MACE-MPA-0 (machine-learned potential) predicts that SnTaTi2 [Ama2] has a unit cell volume (Z = 4) of 289.5 Å³ and a volume per atom of 18.09 Å³. DFT (r2SCAN) gives SrHf7O15 [P1] a unit cell volume of 552.0 Å³ and a number of formula units Z of 2. rev-vdW-DF2 gives HfTa2C3 [I4/mmm] a unit cell volume (12 atoms) of 136.5 Å³. DFT-PBEsol predicts that Br2ClTl3 [P-3m1] has a unit cell volume (Z = 1) of 204.3 Å³. OFR2 predicts that SrCaLa4In2N2 [I4/mmm] has a unit cell volume of 522.8 Å³ and a number of atoms in the cell of 20. DFT-PBEsol gives PtRh [R-3m] a unit cell volume (hexagonal axes, 6 atoms) of 85.66 Å³. DFT-PBEsol predicts that Rb2TiClBr5 [I4mm] has a unit cell volume of 551.2 Å³ and a number of atoms in the cell of 18. DFT (r2SCAN) predicts that SrCaSn2O6 [Pmc21] has a unit cell volume of 256.8 Å³ and a number of atoms in the cell of 20. PET-OMat-S (machine-learned potential) gives SeSr2Te [R-3m] a unit cell volume (hexagonal axes, 12 atoms) of 414.8 Å³ and a volume per atom of 34.56 Å³. DFT (r2SCAN) predicts that In4Ni4Y3 [Immm] has a unit cell volume of 432.1 Å³ and a number of atoms in the cell of 22. r2SCAN+U gives Cl6CrMo [P-31m] a unit cell volume (8 atoms) of 214.6 Å³. DFT (LDA) predicts that AlGaSSe [P3m1] has a unit cell volume (4 atoms) of 89.09 Å³.